{"compound": "ZrMoO4", "space_group": "P2/c", "method": "r²SCAN+U", "volume of the unit cell [Å³]": 145.0, "number of atoms in the cell": 12}
{"compound": "B1 yttrium monoselenide", "method": "PET-OMAD-S (machine-learned potential)", "volume of the unit cell [Å³]": 184.2, "number of formula units Z": 4, "volume per atom [Å³]": 23.02}